Computed values

PET-OMat-S (machine-learned potential) run on Al2Cu3 (R-3m, no. 166) finished: unit cell volume (hexagonal axes, Z = 3) = 201.3 Å³, volume per atom = 13.42 Å³
r2SCAN+rVV10 run on Hf2MoO6 (P-1, no. 2) finished: unit cell volume (9 atoms) = 99.36 Å³
r²SCAN run on Ir2Si3 (Pca21) finished: unit cell volume (Z = 4) = 287.8 Å³, volume per atom = 14.39 Å³
MACE-MPA-0 (machine-learned potential) run on Zr2VN3 (P-3m1, no. 164) finished: unit cell volume (6 atoms) = 66.74 Å³, volume per atom = 11.12 Å³
SOGGA run on YInTe2 (R-3m, no. 166) finished: unit cell volume (hexagonal axes, Z = 3) = 375.1 Å³
GGA-PBEsol run on InAl3As2Sb2 (R3m, no. 160) finished: unit cell volume (hexagonal axes, 24 atoms) = 653.6 Å³, volume per atom = 27.23 Å³
GGA-PBEsol run on BaLiZnAl (R3m, no. 160) finished: unit cell volume (hexagonal axes) = 303.4 Å³, number of atoms in the cell = 12, volume per atom = 25.28 Å³
EAM (force field) run on Ti3Co2Au3 (P-62m, no. 189) finished: unit cell volume = 129.9 Å³, number of formula units Z = 1
PBE+D3(BJ) run on Na2Zn2CSe (P4mm, no. 99) finished: unit cell volume (6 atoms) = 99.97 Å³
r2SCAN+U run on Ba3Mo2O8 (C2, no. 5) finished: unit cell volume (Z = 2) = 439.4 Å³
PET-OMAD-S (machine-learned potential) run on rock salt calcium telluride finished: unit cell volume = 249.0 Å³, number of formula units Z = 4
r2SCAN+U+rVV10 run on KCoMoCl6 (C2, no. 5) finished: unit cell volume (18 atoms) = 477.2 Å³
PET-OMAD-S (machine-learned potential) run on Pt3Al (I4/mcm) finished: unit cell volume = 232.2 Å³, number of formula units Z = 4
r²SCAN run on Mg3Cd5 (I4/mmm, no. 139) finished: unit cell volume = 339.7 Å³, number of atoms in the cell = 16
GGA-PBEsol run on KBBF (R32, no. 155) finished: unit cell volume (hexagonal axes) = 320.5 Å³, number of formula units Z = 3
GGA-PBEsol run on CdPo (P63mc) finished: unit cell volume = 149.6 Å³, number of atoms in the cell = 4